Computed values

compound, space group, system, method, remark, formation energy with Fermi level in mid gap [eV]
Nd10S19, P42/n, "F on S's site, site 8g at 0.05 0.15 0.56, in the growth that favours it most", r2SCAN with HSE06 band edges, -, 1.29
Ga5As3Se3, "Pmm2, orthorhombic", "Mg dopant on a Ga site (MgGa), site 2g at 0 0.34 0.01, in the growth that favours it most", r2SCAN+rVV10 with HSE06 band edges, further charges may be stable, 0.68
alpha-Zn2V2O7, "C2/c, monoclinic", "F dopant on an O site (F_O), site 8f at 0.22 0.42 0.11, in the growth that favours it most", r2SCAN with HSE06 band edges, -, -0.02
ScVTe2O8, "P21/c, monoclinic", "Te-on-Sc antisite defect (Te_Sc), in the growth that favours it most", r2SCAN+rVV10 with HSE06 band edges, -, 0.43